DFT results

| Compound | Space group | Functional | Result |
|---|---|---|---|
| cubic Y6InBiO2 (yttrium indium bismuth oxide) | Fm-3m, cubic | MACE-MPA-0 (machine-learned potential) | cell volume (Z = 4) 887.9 Å³ |
| trigonal Tl2PoTe3 | P-3m1, trigonal | r2SCAN+rVV10 | cell volume (Z = 1) 206.4 Å³ |
| monoclinic Ag2GeS3 | Cc, monoclinic | DFT-HSE06 | cell volume (Z = 4) 542.4 Å³; volume per atom 22.60 Å³ |
| rhombohedral LiY3Pd2Cd2 intermetallic | R-3m, rhombohedral | PET-OMat-S (machine-learned potential) | cell volume (hexagonal axes, 24 atoms) 579.3 Å³; volume per atom 24.14 Å³ |
| antifluorite Li2Te | Fm-3m | PBEsol+D3(BJ) | cell volume (Z = 4) 254.9 Å³ |
| orthorhombic Bi2In4O9 (bismuth indium oxide) | Pbam, orthorhombic | DFT-r2SCAN | cell volume (30 atoms) 465.0 Å³ |
| alpha-ditantalum carbide | P-3m1, trigonal | DFT (LDA) | cell volume 40.05 Å³; number of atoms in the cell 3 |
| Li5Fe2Si2O9 | C2/m | r2SCAN+U | cell volume (36 atoms) 284.0 Å³ |
| InSbPAs | Pmm2 | DFT-PBEsol | cell volume (Z = 1) 89.78 Å³ |
| Fe3Ge | Pm-3m | DFT-PBEsol | cell volume 46.54 Å³; number of formula units Z 1 |
| rhombohedral CuInTe2 (copper indium ditelluride) | R-3m, rhombohedral | DFT-PBEsol | cell volume (hexagonal axes, Z = 3) 287.7 Å³ |
| orthorhombic Fe6OF11 | Amm2, orthorhombic | r2SCAN+U | cell volume 431.3 Å³; number of atoms in the cell 36 |
| tetragonal UCoGa5 intermetallic | P4/mmm, tetragonal | DFT-HSE06 | cell volume 116.4 Å³; number of atoms in the cell 7; volume per atom 16.63 Å³ |
| triclinic BaMn2Ge2O8 | P-1, triclinic | PBE+U | cell volume (13 atoms) 207.3 Å³ |
| rhombohedral MgSc2O (magnesium scandium oxide) | R-3m, rhombohedral | SevenNet-l3i5 (machine-learned potential) | cell volume (hexagonal axes, Z = 3) 207.4 Å³; volume per atom 17.28 Å³ |
| rhombohedral Sc2InAlN4 (scandium indium aluminum nitride) | R3m, rhombohedral | PET-OMAD-S (machine-learned potential) | cell volume (hexagonal axes, 24 atoms) 258.8 Å³ |